First-principles data

Formula, Space group, Functional, Remark, Result
Zr2TiO6, P2_12_12_1, r2SCAN, -, volume of the conventional unit cell 410.8 Å³; number of formula units Z 4; volume per atom 11.41 Å³
Zr5Sc3Fe2Co6, C2, PBEsol, doubtful: it relaxed to a cell whose proportions differ from the given one's by over 8%, unit cell volume (Z = 2) 484.7 Å³; volume per atom 15.15 Å³
Hf2Ru4SnGe, R-3m, r2SCAN, -, "unit cell volume (hexagonal axes, 24 atoms) 376.6 Å³"
Pd3Pt5Se8, Pm, HSE06, -, unit cell volume 314.9 Å³; number of atoms in the cell 16
Mn2NiAuSb2, R3m, PBEsol, -, unit-cell volume (hexagonal axes) 338.6 Å³; number of atoms in the cell 18; volume per atom 18.81 Å³
SrReF6, R-3, SevenNet-0+D3(BJ) (machine-learned potential), doubtful: it relaxed to a cell whose proportions differ from the given one's by over 8%, "volume of the conventional unit cell (hexagonal axes, Z = 3) 416.0 Å³"
Hg3Ga3Te2SeI3, P31m, PBEsol+D4, -, cell volume 362.1 Å³; number of atoms in the cell 12
ZnO, Pbca, MACE-MPA-0 (machine-learned potential), -, unit-cell volume (16 atoms) 208.5 Å³